Computed values

tetragonal Sr₂TiSnO₆ (strontium titanium tin oxide) (#123); rigid-ion Morse (force field); cell volume V 127.5 Å³; number of formula units Z 1; volume per atom 12.75 Å³
full-Heusler MnNi₂Ge; PBE; cell volume V (Z = 4) 195.8 Å³; volume per atom 12.24 Å³